DFT results

YbCd<sub>4</sub>O(BO<sub>3</sub>)<sub>3</sub> [Cm] by r2SCAN => total magnetic moment per atom 0.1 μB per atom
NiIr [R-3m] by r2SCAN => 3d orbital population per Ni atom (occupied states) 8.7, DOS-weighted average of E − E<sub>F</sub> over occupied Ni 3d states -2.17 eV, 5d orbital population per Ir atom (occupied states) 7.9, DOS-weighted average of E − E<sub>F</sub> over occupied Ir 5d states -3.92 eV
HfPd6Sb [P4/mmm] by r2SCAN => elastic modulus c<sub>11</sub> 262 GPa, elastic modulus c<sub>12</sub> 114 GPa, elastic modulus c<sub>13</sub> 144 GPa, elastic modulus c<sub>33</sub> 248 GPa, elastic modulus c<sub>44</sub> 84.1 GPa, elastic modulus c<sub>66</sub> 42.2 GPa
W3Se2S4 [P-6m2] by r²SCAN+rVV10 => 5d orbital population per W atom (occupied states) 4.9, centre of gravity of the occupied W 5d states with respect to the top of the valence band -3.65 eV, 4p orbital population per Se atom (occupied states) 4.2, centre of gravity of the occupied Se 4p states with respect to the top of the valence band -3.54 eV, 3p orbital population per S atom (occupied states) 4.3, centre of gravity of the occupied S 3p states with respect to the top of the valence band -4.25 eV